| Compound | Space group | Case | Method | Remark | Result | measured |
|---|---|---|---|---|---|---|
| β-lead dioxide | - | - | r2SCAN+rVV10 | - | heat of formation -1.03 eV atom⁻¹ | formation enthalpy -277.4 kJ/mol (plattnerite, 298.15 K) |
| NaLi3Be2S4 | Cm | at 4 GPa | PET-OMAD-S (machine-learned potential) | - | average volume per atom 14.3 Å³ per atom | - |
| Na2As2Se5 | #12 | - | r2SCAN+rVV10 shifted to the HSE06 gap | - | index of refraction for b-polarized light (589 nm) 0.97; refractive index at 589 nm at 9° to the c axis 3.06; 589 nm index of refraction with vibration direction approximately normal to (100) 4.99 | - |
| C12H16K2N12O16Zn | #12 | - | r2SCAN+rVV10 | - | K 3p orbital occupancy per atom 6.0; occupied K 3p band centre relative to the VBM -10.34 eV; Zn 3d orbital occupancy per atom 10; occupied Zn 3d band centre relative to the VBM -3.45 eV; C 2p orbital occupancy per atom 1.8; occupied C 2p band centre relative to the VBM -6.37 eV | - |
| RhPt | I41/amd | - | vdW-DF | - | lowest zone-center optical phonon frequency (negative if imaginary) 104.5 cm^-1 | - |
| In2Pb2Si2O9 | #33 | - | r²SCAN | - | CBM effective mass 0.88 m₀ | - |
| Pt7Fe3(11-1) slab | #12 | - | r²SCAN | on (11−1) | r2SCAN H2S(g) dissociative chemisorption barrier 0.00 eV | - |
| chromium niobate (CrNbO4) | #109 | - | r²SCAN | - | largest atomic magnetic moment 2.37 μ_B; net magnetization 0.00 T; min(E_non-FM) − EFM -3 meV per magnetic atom | - |
| GaIn4Mg4 | #139 | - | r²SCAN | - | hyperbolic spectral bandwidth Δ(ħω) 0.00 eV; average interband ε₂ between 800 and 2500 nm 85 | - |
| PtMnF6 | #148 | +2% uniaxial strain parallel to [11-20] | r²SCAN | - | maximum zone-centre vibrational frequency of the computational cell 587.4 cm^-1; max. atomic spin moment ms 4.246 μ_B; strain energy 0.405 meV/atom; uniaxial stress σ (positive in tension) 0.482 GPa | - |
| V2ScB6 | #191 | ordered P6/mmm structure with 50% unlike-atom pairs | PBEsol+DMFT | - | largest screened d-shell local moment in the paramagnetic phase 0.171 μ_B; maximum short-time (τ = 0) d-shell moment 1.782 μ_B; quasiparticle mass enhancement 1.197 | - |
| InIr2Zr | #139 | - | PET-MAD-S 1.6 (machine-learned potential) | - | incompressibility 197 GPa | - |
| Hf2Y2O5S2 | #139 | electrons | HSE06+SOC | - | maximum S²σ/τ at 300 K 5.0 ×10¹⁰ W/(m K² s); maximum S²σ/τ at 600 K 12 ×10¹⁰ W/(m K² s); maximum S²σ/τ at 900 K 22 ×10¹⁰ W/(m K² s) | - |
| Sc4Ru | I4/m | - | r²SCAN | - | lowest zone-center optical phonon frequency (negative if imaginary) 113.9 cm^-1 | - |
| Au2RuLa6 | #14 | - | r²SCAN | - | La 5d projected DOS at the Fermi level (states/eV per La atom) 1.06; La 4f projected DOS at the Fermi level (states/eV per La atom) 0.11; Ru 4d projected DOS at the Fermi level (states/eV per Ru atom) 0.30; Au 5d projected DOS at the Fermi level (states/eV per Au atom) 0.054 | - |
| PdAuNiSn | P3m1 | on the lattice of InAuNiSn | HSE | - | calculated bandgap energy 0.00 eV | - |